Simulation summary

| Compound | Space group | Theory | Volume of the conventional unit cell [Å³] | Number of formula units Z |
|---|---|---|---|---|
| Rb$_2$KAlF$_6$ | I$\bar{4}$ | HSE06 | 345.2 | 2 |